Cs2AgSbI6 (space group Fm-3m); DFT-HSE06; calculated minimum direct band gap: 2.01 eV; calculated fundamental gap including spin–orbit effects: 0.77 eV; calculated spin-orbit-corrected direct band-gap energy: 1.84 eV
cubic MgHfIrGa (space group F-43m); DFT (LDA); VRH Poisson's ratio: 0.351
Sr2MgP2 (space group Cmc21); DFT-HSE06; high-frequency dielectric constant ε$_∞$: 6.75; refr. index: 2.60; birefringence Δn: 0.044; sub-gap reflectivity R: 0.197; optical polarizability: 20.9 Å³ per formula unit
Ba4Pt2Cl (space group R-3m); r2SCAN+rVV10; plasma frequency: 2.37 eV; √⟨v_F²⟩: 4.25 ×10⁵ m/s; ρ$_{0λ}$ product: 38.2 ×10⁻¹⁶ Ω m²; ħω_p,min: 1.05 eV; maximum plasma energy ħω_p: 2.80 eV; best-axis ρλ: 27.9 ×10⁻¹⁶ Ω m²
rhombohedral BiMg$_2$MnO$_6$ (space group R3); r2SCAN+U (remark: without LO-TO splitting); highest phonon wavenumber at q = 0 (without LO–TO splitting): 613 1/cm
cubic Cs$_2$RbAuF$_6$ (space group Fm-3m); DFT-r2SCAN; cell volume per atom: 21.3 Å³ per atom
Zr4PtAl (space group I422); DFT-r2SCAN; enthalpy of formation: -0.59 eV/atom
orthorhombic Mn$_2$Pt$_5$Si (space group Pbam); DFT-r2SCAN; nearest-neighbour Pt–Si distance: 2.50 Å; nearest-neighbour Mn–Pt distance: 2.66 Å
tetragonal LuFe$_4$Al$_8$ (space group I4/mmm); DFT-r2SCAN; bulk modulus B$_0$: 122 GPa
monoclinic Tl$_2$AcScTe$_4$ (space group P2/m); r2SCAN+rVV10 shifted to the HSE06 gap; zero-frequency electronic refractive index: 3.03; high-frequency dielectric constant ε$_∞$: 9.17; optical constant n at 589 nm: 3.70; long-wavelength Δn: 0.081; Δn at 589 nm: 0.173; direct absorption edge (α = 1 μm⁻¹): 1.86 eV
hexagonal Hf(0001) on an antifluorite Rh$_2$P(100) substrate; r2SCAN+rVV10; W$_{sep}$: 5.94 J/m^2; shortest interatomic distance across the interface: 2.55 Å; work function of Hf minus that of Rh$_2$P: -0.17 eV
monoclinic ZrSi$_2$O$_6$ (space group C2/c), H interstitial (H$_{\mathrm{i}}$); DD-RSH-CAM; ε(-/+) − E$_v$: 6.51 eV; E$_c$ − ε(-/+): 2.67 eV
Mg3NiSb (space group Pnma); r2SCAN+rVV10; D$_{calc}$: 4.20 g/cm^3; energy above the convex hull of competing phases: 177 meV per atom; E$_{coh}$ per atom: 2.76 eV/atom; total density of states (TDOS) at E$_F$: 0.32 per eV per atom
Al4NP3 (space group P-4m2), on the lattice of Ga4NP3; DFT-PBEsol; calculated E$_g$: 0.92 eV
triclinic TaW$_3$S$_7$Te (space group P1), neutral S vacancy (V$_{\mathrm{S}}$) (site 4 of 7), 24-atom cell; HSE06+D3(BJ); density of states N(E) averaged over approximately E$_F$ ± 0.4 eV: 0.128 states/eV per atom
Y3Rh3Ga8 (space group Immm); DFT-r2SCAN; rms displacement of Y along the a axis at 298 K: 0.082 Å; b-axis RMS displacement of Y at 298 K: 0.083 Å; u$_{rms}$ of Y along c at 298 K: 0.084 Å; rms displacement of Rh along the a axis at 298 K: 0.073 Å; b-axis RMS displacement of Rh at 298 K: 0.081 Å; u$_{rms}$ of Rh along c at 298 K: 0.069 Å
Y6MgZn5 (space group Immm); DFT-r2SCAN; spectral reflectance R(λ) at 450 nm: 50 %; spectral reflectance R(λ) at 550 nm: 49 %; spectral reflectance R(λ) at 633 nm: 51 %; spectral reflectance R(λ) at 650 nm: 51 %
rhombohedral CrNiF$_6$ (space group R-3); DFT-r2SCAN; enthalpy of formation: -2.58 eV/atom
gamma-ZrH; DFT-r2SCAN; density of states N(E) averaged over approximately E$_F$ ± 0.2 eV: 0.436 states/eV per atom
orthorhombic Ca$_3$AsN (space group Pnma), neutral Ca vacancy (V$_{\mathrm{Ca}}$), Ca-rich; DFT-r2SCAN; energy of formation: 3.74 eV
orthorhombic MnCo$_6$Ga$_6$ (space group Immm); PET-OMat-S (machine-learned potential); G$_{VRH}$: 48.34 GPa; E$_{Hill}$: 127.2 GPa; VRH Poisson's ratio: 0.316; v$_L$ (polycrystal): 4.724 km/s; polycrystalline transverse sound velocity: 2.449 km/s; Θ$_D$ (elastic): 346.2 K
monoclinic SnAs$_2$O$_7$ (space group P2$_1$/c), 119Sn Mössbauer spectrum; DFT-r2SCAN; Sn Mössbauer shift δ (w.r.t. CaSnO$_3$ or SnO$_2$): -0.14 mm/s; Mössbauer quadrupole splitting of tin: -0.17 mm/s; electric field gradient V$_{zz}$ at Sn: 2.05 ×10²¹ V/m²; tin electric field gradient (EFG) asymmetry parameter: 0.31
tetragonal BaBe$_2$AsP (space group I4mm); DFT-r2SCAN; E above hull: 4 meV per atom; E$_{coh}$ per atom: 3.99 eV/atom; D$_{calc}$: 4.58 g/cm^3
Cr2MnAs2 (space group Imm2); r2SCAN+rVV10; net spin moment: 0.00 μ_B/atom
orthorhombic BaSrCd$_4$Ag$_2$Zn$_2$ (space group Amm2); DFT-HSE06; v$_L$ (polycrystal): 2.993 km/s; polycrystalline transverse sound velocity: 1.458 km/s; Θ$_D$ (elastic): 165.3 K
Ag2SnTeO6 (space group C2/m); DFT-r2SCAN; 5s orbital population per Te atom (occupied states): 0.7; Te 5s-band center vs. VBM (occupied states): -10.75 eV; 5p orbital population per Te atom (occupied states): 1.3; Te 5p-band center vs. VBM (occupied states): -6.69 eV; 2p orbital population per O atom (occupied states): 5.1; O 2p-band center vs. VBM (occupied states): -3.52 eV
tetragonal Rb$_2$NpO$_5$ (space group P4/mmm); DFT-r2SCAN; nearest-neighbour Np–O distance: 1.88 Å; nearest-neighbour Rb–O distance: 3.12 Å
tetragonal Rb$_3$PdH$_5$ (space group P4/mbm); DFT-r2SCAN; valence-band separation E$_{v1}$ − E$_{v2}$: 0.44 eV
tetragonal B$_2$NP (space group P-4m2), +2% biaxial strain in the (001) plane; DFT-r2SCAN; lowest zone-center optical phonon frequency (negative if imaginary): 417.4 1/cm; average κ$_L$ at 300 K: 45.26 W/m-K; phonon thermal conductivity perpendicular to the c-axis at 300 K: 44.86 W/m-K; c-axis κ$_{lat}$ at 300 K: 46.05 W/m-K; Tr(κ$_L$)/3 at 300 K with zero isotopic mass variance: 46.99 W/m-K
B2PAs (space group P3m1), +2.4% biaxial strain in the (0001) plane, other dimensions held; DFT-PBEsol; static dielectric constant κ: 9.6
hexagonal CaGa$_2$ (space group P6/mmm); GW (G0W0 from PBEsol); calculated E$_g$: 0.00 eV
Ta2NbRu (space group P4/mmm); DFT-r2SCAN; elastic tensor component C$_{11}$: 351 GPa; elastic tensor component C$_{12}$: 201 GPa; elastic tensor component C$_{13}$: 144 GPa; elastic tensor component C$_{33}$: 410 GPa; elastic tensor component C$_{44}$: 80.6 GPa; elastic tensor component C$_{66}$: 139 GPa